Calculated properties

| compound | symmetry | case | theory | result |
|---|---|---|---|---|
| SbTe2 | C2/m | at the lattice parameters of AsTe2 | GGA-PBEsol | softest optical mode frequency at q = 0 (negative if unstable) 22.21 cm-1 |
| InSc2Y3N6 | C2/m | - | r2SCAN meta-GGA | softest optical mode frequency at q = 0 (negative if unstable) 40.25 cm-1 |
| ZnLa2Ca | P4/mmm | -1.6% biaxial strain parallel to (100) | r2SCAN meta-GGA | softest optical mode frequency at q = 0 (negative if unstable) 71.90 cm-1 |
| ZrLaAs | P4/nmm | - | PET-MAD-S 1.6 (machine-learned potential) | softest optical mode frequency at q = 0 (negative if unstable) 77.48 cm-1 |
| CuLuO2 | R-3m | - | GGA-PBEsol | softest optical mode frequency at q = 0 (negative if unstable) 109.9 cm-1 |
| SrBaKRbI6 | R3 | - | GGA-PBEsol | softest optical mode frequency at q = 0 (negative if unstable) 25.64 cm-1; relative permittivity εr (electronic contribution, averaged over directions) 3.167; mean long-wavelength refractive index 1.780; linear birefringence (e-ray index minus o-ray index) -0.004 |
| RbSnP | R3m | - | PET-MAD-S 1.6 (machine-learned potential) | softest optical mode frequency at q = 0 (negative if unstable) 77.73 cm-1; mean phonon thermal conductivity κph at a temperature of 300 K 4.963 W/(m·K); lattice thermal conductivity perpendicular to the c axis at 300 K 6.040 W/(m·K); lattice thermal conductivity in the c direction at 300 K 2.807 W/(m·K); average κL at 300 K (isotopically pure) 5.256 W/(m·K) |
| tetrapalladium sulfide (Pd4S) | P-421c | [110] axis strained by +2%, remaining dimensions unchanged | r2SCAN meta-GGA | softest optical mode frequency at q = 0 (negative if unstable) 46.91 cm-1 |